formula	space group	system	method	remark	valence band maximum below the vacuum level [eV]
(110) CaPtH4 surface	Immm, No. 71	12.0 Å slab	HISS	-	6.39
(114) Y2HgS4 surface	I-4m2, No. 119	-	r2SCAN+rVV10	-	5.19
(11-20) Er3CuSnS7 surface	P63, No. 173	a half layer of Cu2Sn2S2 termination above ErS2, from the bulk band edges	HSE06	4f levels left out	6.48
(110) K2ZnSnTe4 surface	I-42m, No. 121	-	r2SCAN+rVV10	-	3.41
CaFe2Sb2(PO4)6	R-3	(0001) surface, ending in Fe over 3 O, from the bulk band edges	HSE06	-	9.31
(010) SnMoF5 surface	C2/c, No. 15	Sn termination above 2 F, F, 2 F and 2 Mo, from the bulk band edges	r2SCAN+U	-	5.31
(010) Sr(OH)2·H2O surface	Pmc21, No. 26	-	r2SCAN+rVV10	-	6.03
(100) SrAg2Se2 surface	I41/amd, No. 141	-	r2SCAN	-	5.04
Cu2GaBS4	I-4	(110) surface, ending in S over CuGa, from the bulk band edges	HSE06	-	6.04
Y(SeO3)F	P21/m	(001) surface, ending in YF over 2 O, from the bulk band edges	r2SCAN	-	6.00
SnPt3S8	P2/m, No. 10	two-dimensional (2D) nanosheet, number of layers: 3	LDA	-	6.29
In2S3	P21/m	(100) surface, 12.4 Å film	HISS	-	8.01
(001) calcium nitride fluoride surface	Fd-3m, No. 227	12.3 Å slab	N12	-	2.63
(210) schafarzikite-type MnSb2O4 surface	-	2 O (out of SbO2) termination above Sb (out of SbO2), Sb (out of SbO), O, O (out of SbO) and 2 Mn, from the bulk band edges	HSE06	-	6.28
CsAuTeSe2	C2/c	(001) surface, 14.5 Å film	LDA	-	4.92
(010) Cu3Sn(PO4)4 surface	Pm, No. 6	2 O termination above CuSnP2O4, from the bulk band edges	HSE06	-	9.16